Computed values

Formula, Symmetry, Theory, Result
tetragonal AlInSrTe4, "P4/nbm, tetragonal", r²SCAN+rVV10, heat capacity at 50 K and constant volume 86.8 J/(mol K); heat capacity at 100 K and constant volume 132.3 J/(mol K); heat capacity at 200 K and constant volume 160.3 J/(mol K); heat capacity at 298 K and constant volume 167.3 J/(mol K); heat capacity at 600 K and constant volume 172.9 J/(mol K); heat capacity at 1000 K and constant volume 173.6 J/(mol K)
Pa2AmO6, P-3m1, DFT (r2SCAN), energy above the hull (EAH) 6 meV atom⁻¹; atomisation energy per atom 7.38 eV per atom; density of states at the Fermi energy 0.50 per eV per atom; bare linear specific-heat coefficient γb 10.53 mJ/(mol K²); D_calc 10.83 g cm⁻³; formation energy per atom including spin-orbit coupling -3.841 eV per atom